Reported measurements

[measured] DyFeAl (P63/mmc, MgZn2 type, 2a site, antiparallel to Dy, for Fe): ordered moment = 0.8 μB
[measured] Tb0.64Y0.36Sb (for Tb, 0 K): ordered moment = 7.1 μB